| Compound | Symmetry | System | Functional | Result |
|---|---|---|---|---|
| YbPbF7 | P21 | - | DFT-r2SCAN | E(VB) − E(VB−1) in the spin channel of the valence-band maximum 0.00 eV; ΔE to VB top of opposite spin 0.99 eV |
| ScRb2Si4O10F | I4/m | electrons as charge carriers | HSE06 + spin-orbit coupling | 600 K Seebeck coefficient when doped to 1e+18 carriers per cubic centimeter -510 uV/K; 600 K Seebeck coefficient when doped to 1e+19 carriers per cubic centimeter -315 uV/K; 600 K Seebeck coefficient when doped to 1e+20 carriers per cubic centimeter -156 uV/K |